[a dielectric-dependent hybrid + SOC] BaHf0.5Ti0.5O3–SrSnO3 heterointerface on a (001) BaHf0.5Ti0.5O3 substrate: E_v(BaHf0.5Ti0.5O3) - E_v(SrSnO3) = 0.523 eV, calculated band gap E_g of BaHf0.5Ti0.5O3 = 4.217 eV, calculated band gap E_g of SrSnO3 = 4.119 eV
[r²SCAN] monoclinic Lu2Ti2O7 [C2/m], (111)-oriented surface, top layer O, then O and Lu: surface energy σ = 1.1 J/m^2
[r²SCAN] Ti3PdO [I4/mcm]: Ti–O nearest-neighbor distance = 2.04 angstrom, Ti–Pd nearest-neighbor distance = 2.68 angstrom
[r²SCAN] tetragonal Cu2ScO4 [I41/a]: c_V(298 K) = 0.561 J/(g K)
[vdW-DF3-opt1] half-Heusler TaPtGa: softest optical mode frequency at q = 0 (negative if unstable) = 170.9 cm^-1
[ensemble Monte Carlo (on r2SCAN's valleys corrected by HSE06)] trigonal CaZn2N2 [P-3m1]: average electron velocity over the first 50 nm at 100 kV/cm = 2.07 10⁷ cm/s, electron drift velocity at 100 kV/cm = 2.30 10⁷ cm/s
[r²SCAN] trigonal Fe2Co3Ge [P-3m1]: average Bader charge of Fe = 0.37 e, average Bader charge of Co = -0.19 e, average Bader charge of Ge = -0.17 e
[r²SCAN] Ta2Cr3Ge [P63/mmc]: average Bader charge of Ta = 0.74 e, average Bader charge of Cr = -0.13 e, average Bader charge of Ge = -1.10 e
[r²SCAN] hexagonal ScRuGa [P-62m]: ρλ figure of merit along the worst transport axis = 20.4 ×10⁻¹⁶ Ω m²
[HSE06] trigonal SrNiTeO6 [P312], under biaxial strain of +3.6% in the (0001) plane, other dimensions fixed: calculated lowest direct band-gap energy E_dir = 3.004 eV
[r2SCAN+rVV10] orthorhombic RbBaGaTe3 [Cmcm]: energy above hull (E_hull) = 74 meV atom⁻¹, atomisation energy per atom = 3.46 eV per atom, ρ = 4.68 g/cc, formation energy per atom including spin-orbit coupling = -1.192 eV per atom
[r²SCAN] hexagonal La3CuSnS7 [P63], 600 K: median mean free path of heat carriers = 25 nm, median velocity of the phonons responsible for heat conduction = 2.3 km s⁻¹, median phonon scattering time for heat-carrying modes = 10 ps
[PBEsol] tetragonal Ag2ZnZrTe4 [I-4]: Debye temperature Θ_D from the average sound velocity = 129.3 K
[r²SCAN] hexagonal CaRh6P4 [P-6m2]: B_0 = 213 GPa
[r²SCAN] tetragonal Ni2Cu3Au4 [I4/mmm]: ρ = 14.45 g/cc, energy above the convex hull of competing phases = 46 meV atom⁻¹, atomisation energy per atom = 3.85 eV per atom, electronic density of states at the Fermi level N(E_F) = 0.52 per eV per atom
[r²SCAN] tetragonal LaTiIr2Al [I-4m2]: 5d orbital population per Ir atom (occupied states) = 8.1, DOS-weighted average of E − E_F over occupied Ir 5d states = -3.14 eV, 3p orbital population per Al atom (occupied states) = 2.1, DOS-weighted average of E − E_F over occupied Al 3p states = -3.53 eV